| formula | method | remark | vibrational entropy at 300 K [k_B per atom] | zero-point energy [meV/atom] |
|---|---|---|---|---|
| amorphous In60Sn24Si16 oxide | r2SCAN+rVV10 | a learned potential made the glass | 2.44 | 70.1 |
| an amorphous solid of 25.0% Na2O, 75.0% SiO2 by moles | r2SCAN+rVV10 | a learned potential made the glass | 2.13 | 89.4 |
| amorphous indium tungsten tin zinc oxide (W/(In+W+Sn+Zn) = 0.19, Sn/(In+W+Sn+Zn) = 0.18, Zn/(In+W+Sn+Zn) = 0.14) | r2SCAN+rVV10 | a learned potential made the glass | 2.62 | 65.5 |
| amorphous SiBON (27.3 at.% Si, 14.7 at.% B, 20.3 at.% O and 37.7 at.% N) | r2SCAN+rVV10 | a learned potential made the glass | 1.25 | 119 |
| amorphous Si61Al15Mg13Zr11 oxynitride with 45% N | r2SCAN+rVV10 | a learned potential made the glass | 1.58 | 98.1 |
| amorphous indium silicon magnesium oxide (Si/(In+Si+Mg) = 0.2, Mg/(In+Si+Mg) = 0.19) | r2SCAN+rVV10 | a learned potential made the glass | 2.37 | 72.2 |
| amorphous ITZO (In:Sn:Zn = 60:30:10) | r2SCAN+rVV10 | a learned potential made the glass | 2.62 | 62.5 |
| amorphous hafnium silicon aluminum oxide (Si/(Hf+Si+Al) = 0.34, Al/(Hf+Si+Al) = 0.26) | r2SCAN+rVV10 | a learned potential made the glass | 2.01 | 85.9 |